compound  symmetry  case  method  result
Ca8Bi3Sb3  C2  -  r2SCAN+rVV10  elastic modulus c$_{44}$ 16.3 GPa; elastic modulus c$_{55}$ 27.9 GPa; elastic modulus c$_{66}$ 15.2 GPa; elastic modulus c$_{15}$ 0.0 GPa; elastic modulus c$_{25}$ 1.0 GPa; elastic modulus c$_{35}$ -4.5 GPa
InRh$_{5}$Sc$_{4}$  P4/mmm, #123  -  DFT-r2SCAN  imaginary dielectric function ε$_{2}$ (interband only) at 3 eV 8.1; imaginary dielectric function ε$_{2}$ (interband only) at 5 eV 13
Al$_{3}$Au$_{2}$Hf$_{2}$RhZr  Amm2, #38  (010) slab, 5.8 Å film  DFT-r2SCAN  D(E) averaged from about 0.2 eV below to about 0.2 eV above E$_{F}$ 0.678 states/eV per atom
ordered Si$_{0.5}$Sn$_{0.5}$  Cm, #8  -0.5% biaxial strain in the (001) plane  DFT-r2SCAN  length of lattice vector a 11.64 Å; lattice parameter b 4.215 Å; unit-cell edge length c 14.29 Å; theoretical density 4.174 g/cm³; mean NN distance 2.497 Å; shortest center-to-vertex distance in the Sn coordination polyhedron 2.518 Å
Ag$_{2}$Ba$_{2}$InS$_{2}$Se$_{4}$Y  C2/m, #12  -  DFT-r2SCAN  effective mass of electrons 0.25 m0
Mg$_{3}$ScY$_{2}$  P4/mmm, #123  -  WC  minimum optical phonon frequency ω$_{min}$ at the Γ point (imaginary modes negative) 93.78 cm⁻¹
Cs$_{2}$F$_{6}$InLi  P$\bar{3}$m1, #164  +2.25% shear strain between [11-20] and [0001]  DFT-HSE06  mean NN distance 2.284 Å; shortest center-to-vertex distance in the Cs coordination polyhedron 3.140 Å; longest Cs–neighbour distance in the first coordination sphere 3.244 Å
RuPtGaAl  F-43m  -  DFT-r2SCAN  minimum platinum–gallium bond distance d$_{min}$ 2.61 Å; minimum ruthenium–aluminum bond distance d$_{min}$ 2.61 Å; minimum ruthenium–gallium bond distance d$_{min}$ 2.61 Å